Y3Cu5Al6 (Pmmn) by r²SCAN → plasma frequency 2.97 eV, rms Fermi velocity 4.05 ×10⁵ m/s, resistivity times mean free path 24.8 ×10⁻¹⁶ Ω m², lowest plasma frequency 1.80 eV, highest plasma frequency 4.01 eV, resistivity times mean free path along best axis 14.6 ×10⁻¹⁶ Ω m²
PtRhLaAs2 (P4/nmm) by r²SCAN → plasma frequency 3.20 eV, rms Fermi velocity 5.31 ×10⁵ m/s, resistivity times mean free path 27.9 ×10⁻¹⁶ Ω m², lowest plasma frequency 2.54 eV, highest plasma frequency 3.48 eV, resistivity times mean free path along best axis 22.9 ×10⁻¹⁶ Ω m²
Au3Cu5Pd3 (Cm) by r²SCAN → plasma frequency 5.54 eV, rms Fermi velocity 7.78 ×10⁵ m/s, resistivity times mean free path 13.3 ×10⁻¹⁶ Ω m², lowest plasma frequency 5.03 eV, highest plasma frequency 6.22 eV, resistivity times mean free path along best axis 11.0 ×10⁻¹⁶ Ω m²
Sr2RhAs (P21/m) by r2SCAN+rVV10 → plasma frequency 0.86 eV, rms Fermi velocity 2.72 ×10⁵ m/s, resistivity times mean free path 195 ×10⁻¹⁶ Ω m², lowest plasma frequency 0.39 eV, highest plasma frequency 1.32 eV, resistivity times mean free path along best axis 91.8 ×10⁻¹⁶ Ω m²
MoWLaSi2C (Pmmm) by r²SCAN → plasma frequency 3.86 eV, rms Fermi velocity 4.93 ×10⁵ m/s, resistivity times mean free path 16.9 ×10⁻¹⁶ Ω m², lowest plasma frequency 3.25 eV, highest plasma frequency 4.15 eV, resistivity times mean free path along best axis 15.1 ×10⁻¹⁶ Ω m²
La2GeSe (Pmmn) by r2SCAN+rVV10 → plasma frequency 1.11 eV, rms Fermi velocity 3.19 ×10⁵ m/s, resistivity times mean free path 135 ×10⁻¹⁶ Ω m², lowest plasma frequency 0.94 eV, highest plasma frequency 1.33 eV, resistivity times mean free path along best axis 95.3 ×10⁻¹⁶ Ω m²
Sn2Cu4S5 (R-3m) by r²SCAN → plasma frequency 2.56 eV, rms Fermi velocity 3.10 ×10⁵ m/s, resistivity times mean free path 24.5 ×10⁻¹⁶ Ω m², lowest plasma frequency 1.82 eV, highest plasma frequency 2.86 eV, resistivity times mean free path along best axis 19.8 ×10⁻¹⁶ Ω m²
Pd8SnSb2 (Cm) by r²SCAN → plasma frequency 4.35 eV, rms Fermi velocity 5.85 ×10⁵ m/s, resistivity times mean free path 15.9 ×10⁻¹⁶ Ω m², lowest plasma frequency 3.42 eV, highest plasma frequency 4.87 eV, resistivity times mean free path along best axis 12.7 ×10⁻¹⁶ Ω m²
BaTiSe3 (Cmc21) by r2SCAN+rVV10 → plasma frequency 0.63 eV, rms Fermi velocity 2.76 ×10⁵ m/s, resistivity times mean free path 357 ×10⁻¹⁶ Ω m², lowest plasma frequency 0.56 eV, highest plasma frequency 0.74 eV, resistivity times mean free path along best axis 268 ×10⁻¹⁶ Ω m²
Mg3InSn2 (C2/c) by r²SCAN → plasma frequency 5.12 eV, rms Fermi velocity 8.90 ×10⁵ m/s, resistivity times mean free path 18.0 ×10⁻¹⁶ Ω m², lowest plasma frequency 4.02 eV, highest plasma frequency 6.43 eV, resistivity times mean free path along best axis 12.7 ×10⁻¹⁶ Ω m²
Al2Ir2Mn2TaZr (P-4m2) by r²SCAN → plasma frequency 2.58 eV, rms Fermi velocity 2.67 ×10⁵ m/s, resistivity times mean free path 20.7 ×10⁻¹⁶ Ω m², lowest plasma frequency 2.51 eV, highest plasma frequency 2.71 eV, resistivity times mean free path along best axis 18.4 ×10⁻¹⁶ Ω m²
Al4Ga3Zn (Pmna) by r²SCAN → plasma frequency 9.73 eV, rms Fermi velocity 13.0 ×10⁵ m/s, resistivity times mean free path 7.25 ×10⁻¹⁶ Ω m², lowest plasma frequency 9.67 eV, highest plasma frequency 9.76 eV, resistivity times mean free path along best axis 7.14 ×10⁻¹⁶ Ω m²
Al4Pd3La2Ge (P-4m2) by r²SCAN → plasma frequency 3.93 eV, rms Fermi velocity 4.53 ×10⁵ m/s, resistivity times mean free path 15.6 ×10⁻¹⁶ Ω m², lowest plasma frequency 2.10 eV, highest plasma frequency 4.58 eV, resistivity times mean free path along best axis 11.8 ×10⁻¹⁶ Ω m²
PtYCaSi3 (Imm2) by r²SCAN → plasma frequency 3.62 eV, rms Fermi velocity 4.38 ×10⁵ m/s, resistivity times mean free path 18.8 ×10⁻¹⁶ Ω m², lowest plasma frequency 3.49 eV, highest plasma frequency 3.83 eV, resistivity times mean free path along best axis 14.4 ×10⁻¹⁶ Ω m²
MnRhGe (Pnma) by r²SCAN → plasma frequency 3.08 eV, rms Fermi velocity 4.60 ×10⁵ m/s, resistivity times mean free path 25.9 ×10⁻¹⁶ Ω m², lowest plasma frequency 3.06 eV, highest plasma frequency 3.09 eV, resistivity times mean free path along best axis 25.0 ×10⁻¹⁶ Ω m²
AlCu2Ca2 (Immm) by r²SCAN → plasma frequency 4.36 eV, rms Fermi velocity 6.21 ×10⁵ m/s, resistivity times mean free path 17.4 ×10⁻¹⁶ Ω m², lowest plasma frequency 2.80 eV, highest plasma frequency 5.63 eV, resistivity times mean free path along best axis 11.5 ×10⁻¹⁶ Ω m²